First-principles data

Compound & Space group & System & Theory & Surface ionisation energy [eV] \\
\hline
Ga2GeTe & Pmc21 & (010) slab & r2SCAN+rVV10 & 4.70 \\
cubic double perovskite Sr2MgWO6 & - & (110) slab, outermost layer 2 O, subsurface Sr2MgWO2, from the bulk band edges & r2SCAN & 6.36 \\
K(H2SO4)(HSO4) & P21/c & (011) slab, outermost layer 2 O, subsurface H, from the bulk band edges & r2SCAN & 7.94 \\
K5AuP2 & P63/mmc & (10-11) slab, outermost layer K, subsurface K, K and KP, from the bulk band edges & HSE06 & 1.97 \\